Simulation summary

We ran r2SCAN+rVV10 on Ag9Al5In (space group R3) and found that its unit cell volume (hexagonal axes, 45 atoms) is 822.6 Å³.